Computed values

vdW-DF-C09 run on Sr4RhAg3 [R-3m] finished: cell volume (hexagonal axes) = 631.2 Å³, number of formula units Z = 3, volume per atom = 26.30 Å³